First-principles data

Formula  Space group  Method  Unit cell volume (4 atoms) [Å³]
TaCo2Al  P4/mmm  AM05  49.75